Q: What does r2SCAN with HSE06 band edges give for V(P) in GaAl₂P₃ (#9) (site 4a at 0.37 0.42 0.13, in the growth that favours it most) (remark: further charges may be stable)?
A: The E_f(q = +3, EF = E_VBM) is 1.11 eV, the E_f(q = +2, EF = E_VBM) is 1.53 eV, the E_f(q = +1, EF = E_VBM) is 1.86 eV, the E_f(q = 0, EF = E_VBM) is 3.29 eV, the E_f(q = -1, EF = E_VBM) is 4.82 eV and the E_f(q = -2, EF = E_VBM) is 7.14 eV.

Task: estimate the DFT (r2SCAN) result for D019 Mn₃Ge (-1.2% biaxial strain in the (11-20) plane).
Answer: strain along the (11-20) plane normal 0.423 %

Q: What does SG4 give for ordered Ba₀.₅Sr₂.₅SiO₅ (#42)?
A: The average high-frequency dielectric constant is 3.583 and the isotropically averaged refractive index n(λ → ∞) is 1.893.

Q: What does r2SCAN+SOC give for barium indate (#46)?
A: The undoped Seebeck coefficient at 900 K is -372 μV K⁻¹.

Q: What does r2SCAN+U give for Mn₂V₄O₉ (#15)?
A: The distance between the nearest vanadium and oxygen atoms is 1.87 Å and the distance between the nearest manganese and oxygen atoms is 2.06 Å.

Q: What does r2SCAN+rVV10 give for a hexagonal Cr₂AlC(0001)/tetragonal CuGaTe₂(110) junction (remark: this method failed a lab check: work of separation)?
A: The interfacial work of separation is 2.48 J m-2.

Task: estimate the DFT (r2SCAN) result for LiNi₂P₂(102) (#139) (no spin).
Answer: surface energy 1.0 J m-2

Q: What does r2SCAN+rVV10 shifted to the HSE06 gap give for PtTeCl₂ (#11)?
A: The calculated E_onset − Eg is 0.32 eV, the direct absorption onset at α = 10 μm⁻¹ is 2.56 eV, the direct optical absorption coefficient α at λ = 589 nm is 0.00 per μm and the limiting efficiency of a 0.5-micrometre-thick solar cell based on the direct absorption spectrum is 12.4 %.

Task: estimate the DFT (r2SCAN) result for Ba₃Al₂Sn₄ (#12).
Answer: electric field gradient Vzz at Al 1.15 ×10²¹ V/m², EFG asymmetry parameter η at the Al site 0.92, size of the Al NMR quadrupolar coupling CQ 4.09 MHz and position of the highest-frequency peak in the aluminum NQR spectrum 1.10 MHz

Q: What does hybrid DFT (HSE06) give for HgZn₂S₃ (#8)?
A: The calculated largest gap near EF is 2.044 eV and the calculated energy gap between occupied and unoccupied states is 2.044 eV.

Q: What does r2SCAN+U give for FeCr₂IrO₈ (#65)?
A: The absorptive part of the interband relative permittivity at 0.5 eV is 28, the absorptive part of the interband relative permittivity at 0.75 eV is 15, the absorptive part of the interband relative permittivity at 1 eV is 11, the absorptive part of the interband relative permittivity at 1.25 eV is 8.3, the absorptive part of the interband relative permittivity at 1.5 eV is 6.0 and the absorptive part of the interband relative permittivity at 2 eV is 4.4.

Task: estimate the r2SCAN+rVV10 result for V₃WSe₈ (#8) (at 300 K).
Answer: median vg of heat-carrying phonons along the direction of lowest κ 1.3 km s⁻¹ and median lifetime of phonons carrying heat along the worst-conducting direction 74 ps

Task: estimate the DFT (r2SCAN) result for HfPd₆Cd (#123).
Answer: volumetric mass density 12.15 g/cc, mean distance to the closest neighbouring atom 2.795 Å, lattice parameter along the a axis 3.974 Å, c lattice constant 8.042 Å and average Cd-site bond length (12 nearest neighbors) 2.845 Å

Task: estimate the r2SCAN+rVV10 with HSE06 band edges result for Iᵢ in trigonal antimony triiodide (remark: further charges may be stable).
Answer: transition level (+3/+1) above Ev 0.01 eV, transition level (+3/+1) below Ec 2.61 eV, transition level (+1/-1) above Ev 1.09 eV and transition level (+1/-1) below Ec 1.52 eV

Q: What does DFT (r2SCAN) give for Ba3In4 (Immm)?
A: The ωp is 0.74 eV, the vF,rms is 2.60 ×10⁵ m/s, the resistivity–mean free path product (ρλ) is 257 ×10⁻¹⁶ Ω m², the ωp,min is 0.47 eV, the maximum plasma energy ħω_p is 0.96 eV and the resistivity–mean free path product along the best axis is 173 ×10⁻¹⁶ Ω m².

Task: estimate the DFT (PBEsol) result for InAlBi2 (Pmmn) (on the lattice of InAlSb2).
Answer: electronic density of states near the Fermi level (within about 0.2 eV) 0.395 states/eV per atom